Computed values

According to r2SCAN, Sc3CoRu2Sn3 in P-62m has a net magnetization of 0.073 T and an electron spin polarisation at ε_F of 23 %. According to r2SCAN, BaMnAm2S5 in I4/mcm has a net magnetization of 0.94 T and an electron spin polarisation at ε_F of 100 %. According to r2SCAN+U+rVV10, C4H20Cl4CoN2O4 in P-1 has a net magnetization of 0.10 T. According to r2SCAN, Sc2NiAl3 in P63/mmc has a net magnetization of 0.11 T and an electron spin polarisation at ε_F of 34 %. According to r2SCAN, Cs3AcF7 in Cm has a net magnetization of 0.041 T. At the r2SCAN level, SrLa14Mg in P4/mmm shows a net magnetization of 0.011 T and an electron spin polarisation at ε_F of -7 %. At the r2SCAN level, NiPt2Ag in P4/mmm shows a net magnetization of 0.32 T and an electron spin polarisation at ε_F of -46 %.